Within r2SCAN+D3, 1T-CrTe₂ (space group P-3m1) (remark: D3 may have made this false) is found to have a total magnetic moment of 2.5 μB/formula unit.

Within DFT (LDA), Cu2PdCo4Pt (space group P4/mmm) (remark: another spin order may be lower) is found to have a net moment per formula unit of 7.25 μB.

Within r2SCAN+rVV10, CoGa₂Se₃ (space group P6₃/mmc) is found to have a net moment of 0.00 μB/formula unit.

Within DFT (r2SCAN), VCoSn₄ (space group I422) is found to have a total spin moment of 0.00 μB/formula unit.

Within r2SCAN+U, TiV₂O₇ (space group Pa-3) is found to have a total spin moment of 0.00 μB/formula unit.

Within hybrid DFT (HSE06), Ag₂Te (space group Cmcm) is found to have a total magnetic moment per formula unit of 0.00 μB.

VW₂Se₂S₄ (space group P3m1) was studied in r2SCAN+rVV10, where its total spin moment per formula unit equals 1.00 μB.

Within DFT (PBEsol), CrTaF₆ (space group P4/mmm) (remark: another spin order may be lower) is found to have a total magnetic moment per formula unit of 2.28 μB.

BaLuFe₃O₇ (space group P312) was studied in DFT (r2SCAN), where its magnetic moment equals 0.00 μB per formula unit.

Fe₅Co₃ (space group I4/mmm) was studied in DFT (r2SCAN), where its net magnetic moment equals 19.03 μB/formula unit.

Within DFT (r2SCAN), Cr₅S₄ (space group I4/m) is found to have a net magnetic moment per f.u. of 0.00 μ_B.

Fe6CoPd5 (space group Immm) was studied in DFT (r2SCAN), where its magnetic moment equals 22.14 μB/formula unit.

KCrF3 (space group C2/m) was studied in r2SCAN+U, where its total magnetic moment equals 0.00 μB per formula unit.

Y4Bi3 (space group I-43d) was studied in r2SCAN+rVV10, where its net magnetic moment equals 2.9 μB per formula unit.

Within mBEEF, SrRuTeO₆ (space group P312) (remark: other calculations of this phase find no net moment) is found to have a magnetic moment of 2.00 μB per formula unit.

Within DFT (PBE), Sr₂CuBS₄ (space group Fddd) is found to have a net moment per formula unit of 0.00 μB.

Within DFT (PBEsol), Nb₃Re (space group Fm-3m) is found to have a total magnetic moment of 0.00 μB per formula unit.

Within DFT (PBE), α-Mg₃Sb₂ is found to have a net magnetic moment of 0.00 μB/formula unit.

Within r2SCAN+rVV10, thenardite-type Cd₂SiO₄ is found to have a magnetic moment per formula unit of 0.00 μB.

Within DFT (r2SCAN), ThSiSe (space group P2₁/m) is found to have a total magnetic moment of 0.00 μB/formula unit.

Ba2SnTe5 (space group Pnma) was studied in r2SCAN+rVV10, where its total magnetic moment equals 0.00 μB/formula unit.

Y₂Co₂Al (space group C2/c) was studied in DFT (r2SCAN), where its magnetic moment equals 0.00 μB per formula unit.

HgBe₇Te₈ (space group Cm) was studied in r2SCAN+rVV10, where its total magnetic moment equals 0.00 μB per formula unit.

Within rev-vdW-DF2, KFeO₂ (space group Pbca) (remark: in its own antiferromagnetic order) is found to have a net magnetic moment of 0.00 μB per formula unit.

TiBiTe2 (space group P-6m2) was studied in DFT (LDA), where its net moment per formula unit equals 0.00 μB.

Within DFT (r2SCAN), In₁₂Ga₄BiP₁₅ (space group P-4m2) is found to have a total magnetic moment of 0.00 μB/formula unit.

Within DFT (r2SCAN), Sr3Sc2Si3O12 (space group Ia-3d) is found to have a magnetic moment of 0.00 μB/formula unit.

Within DFT (r2SCAN), VNiSb (space group P4/nmm) is found to have a magnetic moment of 0.00 μB per formula unit.

MnFe₄Pd₄Ni (space group P4mm) was studied in WC (remark: another spin order may be lower), where its total magnetic moment per formula unit equals 16.91 μB.

LaMgGa (space group P-62m) was studied in DFT (r2SCAN), where its total spin moment equals 0.00 μB/formula unit.

LaAuSb₂ (space group P4/nmm) was studied in r2SCAN+rVV10, where its net magnetic moment equals 0.00 μB per formula unit.

CsAgH2 (space group C2/c) was studied in DFT (r2SCAN), where its total spin moment equals 0.00 μB/formula unit.